First-principles data

Q: What does DFT-PBEsol give for Sc3InYN5 (space group I4mm, No. 107)?
A: The conventional cell volume is 243.5 Å³ and the number of atoms in the cell is 20.

Q: What does DFT (r2SCAN) give for CuBe2GaS4 (space group I-42m, No. 121)?
A: The conventional cell volume is 262.9 Å³ and the number of formula units Z is 2.

Q: What does DFT (r2SCAN) give for Pt8In2B (space group P4/mmm, No. 123)?
A: The conventional cell volume (11 atoms) is 168.5 Å³.

Task: estimate the DFT (r2SCAN) result for Hf3ZrO2 (space group Imma, No. 74).
Answer: conventional cell volume 373.7 Å³ and number of formula units Z 4

Q: What does DFT-PBEsol give for LiMgBN2 (space group I-4m2, No. 119)?
A: The conventional cell volume (Z = 2) is 126.3 Å³.

Task: estimate the MACE-MPA-0 (machine-learned potential) result for simple cubic Ge (space group Pm-3m, No. 221).
Answer: conventional cell volume (1 atom) 19.93 Å³ and volume per atom 19.93 Å³

Q: What does DFT (r2SCAN) give for Re3CoOs (space group Amm2, No. 38)?
A: The conventional cell volume (20 atoms) is 274.6 Å³.

Q: What does DFT-PBEsol give for NaCl-type LaSb?
A: The conventional cell volume is 268.4 Å³ and the number of atoms in the cell is 8.

Q: What does DFT-PBEsol give for ZrPdNi2Si4 (space group Pm)?
A: The conventional cell volume (Z = 2) is 224.2 Å³.

Task: estimate the DFT (r2SCAN) result for WCoSi (space group Pnma, No. 62).
Answer: conventional cell volume 148.3 Å³ and number of atoms in the cell 12

Task: estimate the MACE-MPA-0 (machine-learned potential) result for MnCoAl4 (space group P4/mmm).
Answer: conventional cell volume (Z = 1) 76.47 Å³

Task: estimate the PET-OMAD-S (machine-learned potential) result for WTiSi2 (space group P4mm, No. 99).
Answer: conventional cell volume 56.82 Å³ and number of formula units Z 1

Task: estimate the PET-MAD-S 1.6 (machine-learned potential) result for γ-ZrH (space group P4_2/mmc, No. 131).
Answer: conventional cell volume 52.63 Å³, number of formula units Z 2 and volume per atom 13.16 Å³

Q: What does DFT-PBEsol give for Ba3HfSn2O9 (space group P4/mmm, No. 123)?
A: The conventional cell volume (15 atoms) is 212.5 Å³.

Q: What does r2SCAN+D3(BJ) give for Pt3In2S2 (space group R-3m)?
A: The conventional cell volume (hexagonal axes, Z = 3) is 397.2 Å³.

Q: What does DFT (r2SCAN) give for YAu3Zn2 (space group P6_3/mmc, No. 194)?
A: The conventional cell volume is 222.2 Å³ and the number of atoms in the cell is 12.

Task: estimate the SOGGA result for Nb3ON2 (space group P4/mmm, No. 123).
Answer: conventional cell volume 73.93 Å³, number of formula units Z 1 and volume per atom 12.32 Å³

Task: estimate the PET-OMat-S (machine-learned potential) result for HfSi7C8 (space group P3m1).
Answer: conventional cell volume (16 atoms) 178.7 Å³ and volume per atom 11.17 Å³

Task: estimate the revTPSS result for CaYSe2 (space group P4/mmm, No. 123).
Answer: conventional cell volume (4 atoms) 98.03 Å³

Q: What does PET-OMat-S (machine-learned potential) give for Ti4ZnGeC2 (space group P-6m2, No. 187)?
A: The conventional cell volume (Z = 1) is 109.3 Å³ and the volume per atom is 13.67 Å³.

Q: What does DFT (r2SCAN) give for CsTbP4O12 (space group P21)?
A: The conventional cell volume is 548.6 Å³ and the number of atoms in the cell is 36.

Q: What does DFT-PBE give for simple cubic Sb?
A: The conventional cell volume is 29.89 Å³ and the number of atoms in the cell is 1.

Task: estimate the SCAN+rVV10 result for Be2SeTe (space group I-42d).
Answer: conventional cell volume (16 atoms) 313.1 Å³

Q: What does DFT (r2SCAN) give for Zr4RuPd (space group I422, No. 97)?
A: The conventional cell volume is 242.3 Å³ and the number of atoms in the cell is 12.

Task: estimate the DFT-PBE result for SmPr2Ni4Sn4 (space group Immm, No. 71).
Answer: conventional cell volume (Z = 2) 464.4 Å³

Q: What does r2SCAN+U give for NiPd2O3 (space group P4_2/mmc, No. 131)?
A: The conventional cell volume (Z = 6) is 432.7 Å³.

Task: estimate the PBEsol+D3 result for Sr3Ca3Ga4As8 (space group C2).
Answer: conventional cell volume 885.1 Å³ and number of atoms in the cell 36

Q: What does DFT (r2SCAN) give for Cu7PtAu (space group Imm2, No. 44)?
A: The conventional cell volume is 228.9 Å³, the number of atoms in the cell is 18 and the volume per atom is 12.71 Å³.

Task: estimate the DFT-PBEsol result for Sr6TeS4Se (space group C2/m, No. 12).
Answer: conventional cell volume (24 atoms) 689.6 Å³

Task: estimate the DFT (r2SCAN) result for Lu3InO (space group Pm-3m, No. 221).
Answer: conventional cell volume 99.70 Å³ and number of formula units Z 1

Q: What does DFT (r2SCAN) give for Zr4PdLi (space group P4/mmm)?
A: The conventional cell volume is 124.1 Å³ and the number of atoms in the cell is 6.

Q: What does DFT-PBEsol give for BaBeSbH (space group P3m1)?
A: The conventional cell volume is 81.97 Å³ and the number of atoms in the cell is 4.